We ran r²SCAN+rVV10 with HSE06 band edges on orthorhombic ScAlN2(110) [wurtzite (10-10)]/cubic Lu2Ti2O7(110) and found that its valence offset (film less substrate) is 1.99 eV and its conduction offset (film less substrate) is 1.92 eV.
When a (11-20)-oriented surface of RhBO3 (P63/m) is calculated with r2SCAN, the surface energy is 1.41 J/m2.
We ran HSE06 on the (10-10) surface of Sc3Ru2NiSn3 (P-62m) (19.2 Å film) and found that its density of states within about 0.2 eV of the Fermi level is 0.595 states/eV per atom.
When Pt7ScY2P3 (I-4m2) is calculated with r2SCAN, the field gradient Vzz (Y) is 1.07 ×10²¹ V/m², the field gradient's asymmetry (Y) is 0.82 and the field gradient Vzz (Sc) is 0.04 ×10²¹ V/m².
When Sr2BaPo3 (P-3m1) is calculated with r²SCAN+rVV10, the mean electron effective mass is 0.36 m_e.
When Pd3MgSc4 (P4/mmm) is calculated with r2SCAN, the wavelength (dip in reflectance) is 420 nm and the reflectance (dip in reflectance) is 31 %.
When MgSc2O (R-3m) is calculated with r2SCAN, the plasma frequency is 3.10 eV, the rms Fermi velocity is 3.10 ×10⁵ m/s, the resistivity times mean free path is 17.6 ×10⁻¹⁶ Ω m², the lowest plasma frequency is 2.66 eV, the highest plasma frequency is 3.29 eV and the resistivity times mean free path along best axis is 16.2 ×10⁻¹⁶ Ω m².
When AuTi4GeN2 (P-6m2) is calculated with r2SCAN, the states at the Fermi level per eV per atom of its element (Ti 3d) is 0.66, the states at the Fermi level per eV per atom of its element (Au 5d) is 0.17, the states at the Fermi level per eV per atom of its element (Ge 4s) is 0.015, the states at the Fermi level per eV per atom of its element (Ge 4p) is 0.18 and the states at the Fermi level per eV per atom of its element (N 2p) is 0.046.
We ran r2SCAN on Zn(N3)2 (C2) and found that its electron mass (along b) is 0.86 m_e, its electron mass (along c) is 1.5 m_e and its electron mass (normal to the bc plane) is 16 m_e.
We ran r2SCAN on Th2N2S (P-3m1) (at 600 K) and found that its lattice thermal conductivity within one 100 nm grain (a) is 6.5 W/(m K), its lattice thermal conductivity within one 100 nm grain (b) is 6.5 W/(m K) and its lattice thermal conductivity within one 100 nm grain (c) is 2.4 W/(m K).
We ran r2SCAN on HfGeO4 (P-421m) and found that its hole mass (harmonic mean over directions) is 1.997 m_e.
When Ag5CaSbO6 (P-31c) is calculated with r2SCAN, the shear modulus is 26.0 GPa, the Young's modulus is 72.3 GPa, the Poisson ratio is 0.39, the density is 7.09 g/cm³, the hydrostatic bulk modulus is 111 GPa and the universal anisotropy index is 1.9.
When Pd2BiF11 (I4/mcm) is calculated with r2SCAN, the electron density of states mass is 1.1 m_e, the effective density of conduction states at 300 K is 2.9e+19 per cm³, the distance to the next conduction band is 0.27 eV, the hole mass is 3.5 m_e, the hole density of states mass is 3.6 m_e and the effective density of valence states at 300 K is 1.7e+20 per cm³.
We ran r²SCAN with HSE06 band edges on P-site As in SnCu4P10 (R3m) (Wyckoff site 9b, x = 0.17, y = 0.83, z = 0.33, growth conditions minimizing the defect formation energy) and found that its formation energy with Fermi level in mid gap is 0.05 eV.
When S-site F in FePS (P21/c) is calculated with r²SCAN with HSE06 band edges, the unpaired electrons (charge +1) is 0.00 and the unpaired electrons (charge 0) is 1.
When In2HgCu2S5 (Cm) (temperature: 300) is calculated with Boltzmann equation in the hybrid HSE06, the mean lattice thermal conductivity at 300 K by the Boltzmann equation in HSE06 is 1.87 W/(m K), the lattice thermal conductivity in its worst direction at 300 K by the Boltzmann equation in HSE06 is 1.58 W/(m K), the ratio of the best direction's lattice thermal conductivity to the worst's at 300 K by the Boltzmann equation in HSE06 is 1.48, the mean width of the phonons, as a share of their frequency, at 300 K by the Boltzmann equation in HSE06 is 3.65 % and the share of the lattice thermal conductivity that is tunnelling between modes at 300 K by the Boltzmann equation in HSE06 is 6.06 %.
We ran SCAN0 on NaLaS2 (R3m) (using the LaInS2 cell parameters) and found that its computed smallest direct gap is 4.918 eV.
When SrFeIO6 (P312) is calculated with r2SCAN, the Curie Weiss temperature is -47 K.
When Sn2In3PtCa3 (P-62m) is calculated with r2SCAN, the wavelength (dip in reflectance) is 420 nm and the reflectance (dip in reflectance) is 46 %.
When amorphous La0.9B0.1O1.5 on GaN is calculated with dielectric-dependent PBE0 (remark: a learned potential made the glass), the computed insulator gap is 5.141 eV.
When RuCoLa (Imma) is calculated with r2SCAN, the colour CIELAB (L*) is 80, the colour CIELAB (a*) is 2, the colour CIELAB (b*) is 1 and the colour CIELAB (C*) is 3.
When Gd2SiCl2 (P-3m1) is calculated with HSE06, the computed least direct gap is 0.32 eV.
We ran r2SCAN on Zn4PtRhSi2 (P-6m2) and found that its states at the Fermi level is 0.15 per eV per atom.
We ran PET-OMat-S (machine-learned potential) on InGa2P3 (I-4m2) (+1.2% biaxial strain in the (001) plane) and found that its volume is 22.9 Å³/atom.